DFT results

With r2SCAN with HSE06 band edges, we obtain for a Ca interstitial (Ca(i)) in perovskite CaZrS3 (space group Pnma) (defect formation energy minimized over growth conditions) (remark: further charges may be stable) a defect formation energy at the valence band maximum (q = +2) of -0.58 eV, a defect formation energy at the valence band maximum (q = +1) of 1.43 eV and a defect formation energy at the valence band maximum (q = 0) of 3.46 eV.

Calculations on Ti4InC2 (space group Cmcm) with r2SCAN, quasi-harmonic to first order yield an average linear CTE at 300 K (r2SCAN) of 7.4 ppm/K, a mean linear CTE (300–1000 K, r2SCAN) of 8.55 ppm/K, a r2SCAN-calculated mean Grüneisen constant at 300 K of 1.45 and a r2SCAN thermal pressure coefficient at 300 K of 3.54 MPa/K.